RbBS$_2$ (space group R$\bar{3}$c) by r2SCAN+rVV10 shifted to the HSE06 gap => refractive index in the long-wavelength limit 1.90, ε$_{inf}$ 3.63, n at 589 nm 1.97, zero-frequency electronic birefringence Δn(0) 0.326, birefringence at a wavelength of 589 nm 0.380, Abbe number 18
(100)-oriented YScAg$_4$ surface (space group Cmmm), 5.1 Å film by PBEsol => computed electronic band gap 0.0 eV
PdSnF$_6$ (space group P$\bar{3}$1c) by r2SCAN and HSE06 => ε$_{inf}$ 2.46, ε$_{ion}$ 2.94, refr. index 1.57, double refraction 0.043, R (below E$_g$) 0.049, electronic polarisability 8.59 Å³ per formula unit
NASICON-type AgZr$_2$(PO$_4$)$_3$, n-type conduction by HSE06+SOC (remark: The electrons are so heavy that they may hop rather than move in bands, which the calculation assumes) => thermopower S with 1e+18 carriers/cm³ at 300 K -722 μV/K, thermopower S with 1e+19 carriers/cm³ at 300 K -524 μV/K, thermopower S with 1e+20 carriers/cm³ at 300 K -325 μV/K, thermopower S with 1e+21 carriers/cm³ at 300 K -125 μV/K
NdTa$_7$O$_{19}$ (space group P$\bar{6}$c2) by HSE06 (remark: 4f levels left out) => computed electronic band gap 4.8 eV
CuCl$_5$ (space group P2/m) by r2SCAN+rVV10 => shortest Cl–Cl distance 2.22 Å, nearest-neighbour bond length d(Cu–Cl) 2.24 Å
Rb$_5$SiO$_4$(OH) (space group C2/m), n-type conduction by HSE06+SOC => thermopower S with 1e+18 carriers/cm³ at 900 K -534 μV/K, thermopower S with 1e+19 carriers/cm³ at 900 K -338 μV/K, thermopower S with 1e+20 carriers/cm³ at 900 K -154 μV/K
Ba$_2$PdO$_3$ (space group Immm) by Meep, on r2SCAN+rVV10 with the gap of HSE06 => WGP extinction ratio at 248 nm 11.7 dB, wire-grid transmittance T at λ = 248 nm 66 %
MgCd5Se2Te4 (space group P3m1) by r2SCAN (remark: without LO-TO splitting) => top zone-centre optical mode 272 1/cm
Ta$_{12}$WO$_{33}$ (space group C2), free holes by r2SCAN+SOC (remark: The holes are so heavy that they may hop rather than move in bands, which the calculation assumes) => thermopower S with 1e+18 carriers/cm³ at 900 K 734 μV/K, thermopower S with 1e+19 carriers/cm³ at 900 K 536 μV/K, thermopower S with 1e+20 carriers/cm³ at 900 K 336 μV/K, thermopower S with 1e+21 carriers/cm³ at 900 K 118 μV/K
ordered Hf$_{0.5}$Ti$_{0.5}$O$_2$ (space group P$\bar{1}$), substitutional aluminum impurity at the hafnium site (Al$_{Hf}$) by HSE06 => (+3/+2) CTL above the VBM 0.26 eV, (+3/+2) CTL below the CBM 4.70 eV, (+2/+1) CTL above the VBM 0.94 eV, (+2/+1) CTL below the CBM 4.02 eV, (+1/-1) CTL above the VBM 1.44 eV, (+1/-1) CTL below the CBM 3.51 eV
Ti$_8$Ru$_3$Pd (space group P4/mmm) by PBEsol => ΔE$_f$ -0.5 eV/atom
monoclinic HfO2 (space group P21/c), La on Hf's site next to S on O's site by HSE06 (remark: a level of La_Hf–S_O may be missing) => (+1/-1) CTL above the VBM 2.30 eV, (+1/-1) CTL below the CBM 3.39 eV
Y$_2$CoC (space group Immm) by r2SCAN+rVV10 => unscreened plasma energy of the conduction electrons 2.60 eV, lowest of the three principal unscreened plasma energies 1.11 eV, lowest plasmon energy 7.38 eV, plasmonic quality factor −ε$_1$/ε$_2$ at 633 nm 0.01, solar absorptance of an opaque sample 50 %, visible light transmission (VLT) through a 10 nm film 34 %
Rh2Si on Si(111) by r2SCAN with HSE06 band edges => electron Schottky barrier 0.65 eV, hole Schottky barrier 0.47 eV
Cu2HfS3 (space group C2/m) by r2SCAN => energy offset between the first and second valence bands 0.08 eV
TaN(10$\bar{1}$0) (P$\bar{6}$m2) deposited on orthorhombic GeAsSe(001), fit 2 by r2SCAN+rVV10 (remark: this method failed a lab check: work of separation) => separation work 0.328 J/m²
SrPdRhO6 (space group P312) by r2SCAN => effective mass of holes in the a–b plane 1.1 m_e
SrAl$_4$ (space group I4/mmm) by r2SCAN => phonon energy at 50% accumulation of the 77 K electrical resistivity 12 meV
TiGeMoO$_6$ (space group P$\bar{3}$1c) by r2SCAN+U => maximum sphere-projected spin moment 1.19 Bohr magnetons, min E(other magnetic orders) − min E(altermagnetic orders) -4.8 meV per magnetic atom
AgTe$_2$Se (space group I4mm) by r2SCAN+rVV10 => absorption cross section per unit volume of a small sphere in water from 400 to 700 nm 16 μm²/μm³, absorption cross section per unit volume of a small sphere in water from 700 to 1350 nm 1.3 μm²/μm³
HgBeTe2 (space group I-42d), at a temperature of 300 K by r2SCAN+rVV10 => a-axis lattice thermal conductivity 1.7 W/(m·K), b-direction phonon thermal conductivity k$_{ph}$ 1.7 W/(m·K), c-axis phonon thermal conductivity k$_{ph}$ 1.6 W/(m·K)
U$_2$Hf (space group P6/mmm) by PBEsol => ΔE$_f$ 0.1 eV/atom
Si-I, interstitial fluorine paired with interstitial carbon (F$_{i}$–C$_{i}$) by HSE06 => association energy (Fermi energy at the valence band edge, positive means attraction) 0.73 eV, association energy (Fermi energy at mid-gap, positive means attraction) 1.63 eV, association energy (Fermi energy at the conduction band edge, positive means attraction) 1.80 eV, association energy (neutral pair from neutral constituents, positive means attraction) 2.21 eV
Ti$_3$Si (space group I$\bar{4}$) by r2SCAN => 11 component of the elastic stiffness tensor in Voigt notation 215 GPa, 12 component of the elastic stiffness tensor in Voigt notation 110 GPa, 13 component of the elastic stiffness tensor in Voigt notation 69.8 GPa, 33 component of the elastic stiffness tensor in Voigt notation 240 GPa, 44 component of the elastic stiffness tensor in Voigt notation 61.2 GPa, 66 component of the elastic stiffness tensor in Voigt notation 71.5 GPa
h-BN (space group P6$_3$/mmc), substitutional magnesium impurity at the boron site paired with a substitutional carbon impurity at the nitrogen site (Mg$_{B}$–C$_{N}$) by HSE06 (remark: C_N–Mg_B(-1) has rearranged away from the named sites) => (0/-1) CTL above the VBM 2.26 eV, (0/-1) CTL below the CBM 3.29 eV
(100)-oriented Ti$_2$Ga$_3$ surface (space group P4/m), 15.5 Å film by PBEsol => E$_{surf}$ 1.8 J/m²
YSc$_2$N$_3$ (space group P$\bar{3}$m1) by r2SCAN+rVV10 => bulk elastic modulus 198 GPa
Pt$_2$Se (space group P4/nmm) by r2SCAN+rVV10 => net magnetization 0.0 μB per atom
tetragonal MoSi$_2$(001) contact on tetragonal CdZnTe$_2$(001) [zincblende (100)] by r2SCAN+rVV10 with HSE06 band edges (remark: this method failed a lab check: a barrier's change between two metals on one substrate) => electron Schottky barrier 0.78 eV, hole Schottky barrier 0.75 eV
C$_{16}$H$_{16}$N$_4$O$_4$ (space group P$\bar{1}$) by r2SCAN+rVV10 => bulk elastic modulus 30 GPa
CsK$_2$MnCl$_5$ (space group I4/mcm) by r2SCAN+U+rVV10 => absolute value of the nuclear quadrupole coupling constant of potassium 2.15 MHz, max. NQR freq. (K) 1.08 MHz, zz component of the Mn electric-field-gradient tensor in its principal axis system -2.57 ×10²¹ V/m², manganese electric field gradient (EFG) asymmetry parameter 0.00, absolute value of the nuclear quadrupole coupling constant of manganese 20.5 MHz, max. NQR freq. (Mn) 6.15 MHz